compound, space group, theory, second-order elastic constant C11 [GPa], second-order elastic constant C12 [GPa], second-order elastic constant C13 [GPa], second-order elastic constant C33 [GPa], second-order elastic constant C44 [GPa], second-order elastic constant C66 [GPa]
Ca₂Pd₃PtSi₄, P-4m2, r²SCAN, 172, 59.4, 108, 170, 48.9, 18.8